Simulation summary

BaAl4O7 [C2/c] by r²SCAN => C46 -0.4 GPa
Sr2IrO5 [#62] by r²SCAN => C44 57.9 GPa, C55 56.6 GPa, C66 51.6 GPa
Mg6BiSb [#38] by r2SCAN+rVV10 (remark: elastically unstable) => C11 64.9 GPa, C12 37.9 GPa, C13 26.6 GPa, C22 84.2 GPa, C23 19.8 GPa, C33 27.3 GPa
C2H8AgClN2O4 [#14] by r2SCAN+rVV10 => C46 -0.8 GPa
BaTeSe3 [P21/c] by r2SCAN+rVV10 => C44 14.8 GPa, C55 19.4 GPa, C66 15.8 GPa, C25 0.2 GPa
Ba6Pt2Cu [#12] by r2SCAN+rVV10 => C46 2.6 GPa
Sr4Ga3 [P-3] by r²SCAN => C11 39.5 GPa, C12 19.3 GPa, C13 19.4 GPa, C33 32.9 GPa, C44 18.3 GPa, C14 -0.1 GPa
Ba12Ag6Sn [#204] by r²SCAN => C11 30.3 GPa, C12 8.9 GPa, C44 7.4 GPa